* glassy Ca7Mg2La: r2SCAN (remark: a learned potential made the glass) phonon entropy at room temperature 5.15 k_B per atom, zero-point vibrational energy (ZPVE) 21.6 meV per atom